Task: estimate the DFT-LDA result for Sb4SeTe5 (C2/m).
Answer: volume of the unit cell 613.3 Å³ and number of atoms in the cell 20